Within r2SCAN+rVV10 with HSE06 band edges, Se-site F (F_Se) in rock salt calcium monoselenide (Fm-3m) is found to have a number of unpaired spins in charge state +1 of 0.00 and a number of unpaired spins in charge state 0 of 1.
Cu2GeO3 (Imm2) was studied in DFT (r2SCAN), where its number of electrons in occupied 3d states per Cu atom equals 9.7, its centroid of the occupied Cu 3d PDOS (EF = 0) equals -1.50 eV, its number of electrons in occupied 4s states per Ge atom equals 0.6, its centroid of the occupied Ge 4s PDOS (EF = 0) equals -10.10 eV, its number of electrons in occupied 4p states per Ge atom equals 1.0 and its centroid of the occupied Ge 4p PDOS (EF = 0) equals -7.08 eV.
Within DFT (r2SCAN), InLi2MnS4 (P2/m) is found to have a minimum Mn–S interatomic distance of 2.46 Å, a minimum In–S interatomic distance of 2.60 Å and a minimum Li–S interatomic distance of 2.60 Å.
Within DFT (r2SCAN), B5PdPt8 (C2/m) is found to have an E_form of -0.21 eV per atom.
Au5Ta (C2/m) (biaxial ε∥ = +3%, (001) plane) was studied in DFT (PBEsol) (remark: without LO-TO splitting), where its highest phonon wavenumber at q = 0 (without LO–TO splitting) equals 153 cm-1.
RbH2PO2 (rubidium phosphinate) (Pnma) was studied in r2SCAN+rVV10, where its ρ_calc equals 2.74 g/cm^3, its energy relative to competing phases equals 40 meV/atom and its cohesion energy equals 3.92 eV per atom.
Yb-211 (BaCuO5Yb2) was studied in r2SCAN+U, where its ρ_calc equals 8.73 g/cm^3.
Diffusion of the B_Ga-V_Ga complex in GaN (gallium mononitride) (3- charge state) was studied in DFT (r2SCAN), where its 3D migration barrier equals 2.06 eV and its highest transition-state energy among solute hops equals 2.06 eV.